Calculated properties

Formula; Space group; System; Theory; Result
CsTlIn2I4; P2/m; -1% uniaxial strain along [010]; DFT-PBEsol; "mean clamped-ion dielectric constant 5.629; isotropically averaged refractive index n(λ → ∞) 2.373"
(010) CsRbTlSb surface; Imm2; 12.4 Å film; DFT-HSE06; computed direct band gap 0.567 eV
Zr3BS2; C2/m; -; DFT-r2SCAN; "zirconium 4d density of states at the Fermi energy per eV per zirconium atom 0.42; boron 2p density of states at the Fermi energy per eV per boron atom 0.063; sulfur 3p density of states at the Fermi energy per eV per sulfur atom 0.045"
TiNbSn2As2; P4mm; -; DFT-HSE06; lowest zone-center optical phonon frequency (negative if imaginary) 48.28 cm^-1